r²SCAN+rVV10 gives ZnBaCl<sub>4</sub> (Pbcn, #60) a modulus of rigidity (G) of 11.3 GPa, a modulus of elasticity of 30.0 GPa, a Poisson ratio (ν) of 0.33, a theoretical density of 3.42 g/cm^3, an inverse volume compressibility of 28.2 GPa and a universal anisotropy of 0.57. DFT (r2SCAN) predicts that SnIr<sub>5</sub>Zr<sub>2</sub> (Pbam, #55) has a nearest-neighbour Zr–Ir distance of 2.72 Å, a nearest-neighbour Ir–Sn distance of 2.75 Å and a distance between nearest iridium atoms of 2.80 Å. r²SCAN+rVV10 gives HfTlNaCl<sub>6</sub> (P-31c, #163) an E_above_hull of 38 meV/atom, a cohesive energy per atom of 3.98 eV per atom, a theoretical density of 3.87 g/cm^3 and a ΔH<sub>f</sub> (incl. SOC) of -1.956 eV per atom. PET-MAD-S 1.6 (machine-learned potential) gives Bi<sub>2</sub>GaIn (C2/m, #12) a shear modulus (VRH average) of 10.38 GPa, an E<sub>VRH</sub> of 28.46 GPa, a ν<sub>H</sub> of 0.371, a longitudinal sound speed in the polycrystalline material of 2.391 km s⁻¹, an aggregate shear-wave velocity V<sub>S</sub> of 1.083 km s⁻¹ and a Debye characteristic temperature from elastic data of 119.3 K.